## HgGa4Bi4Te (R3m)
r2SCAN results
volume of the conventional unit cell (hexagonal axes, Z = 3): 982.2 Å³

## LaPdGe2 (Cmcm)
r2SCAN results
unit cell volume (16 atoms): 338.9 Å³
volume per atom: 21.18 Å³

## TiNbSiC (P63mc)
r2SCAN results
cell volume: 106.6 Å³
number of formula units Z: 2
volume per atom: 13.32 Å³

## Ca3AuN (Pm-3m)
r2SCAN results
volume of the unit cell (Z = 1): 110.9 Å³
volume per atom: 22.18 Å³

## LiZnPTe2Se2 (C2)
PBEsol results
unit-cell volume (14 atoms): 378.3 Å³

## Cu2Si (I4/mmm)
r2SCAN results
conventional cell volume (6 atoms): 72.30 Å³
volume per atom: 12.05 Å³

## CdIn2Te3Se (P1)
r²SCAN+rVV10 results
unit cell volume: 235.5 Å³
number of atoms in the cell: 7

## Ta2MoCd (Fm-3m)
PBE results
cell volume V (16 atoms): 287.3 Å³